Simulation summary

## GeW2O6 [P42/mnm], temperature: 300
r²SCAN+U results
four-phonon contribution to the total scattering rate of heat-carrying phonons at 300 K (BTE, r2SCAN+U): 3.6 %
phonon mean free path at 50% cumulative lattice thermal conductivity at 300 K (BTE, r2SCAN+U): 45.0 nm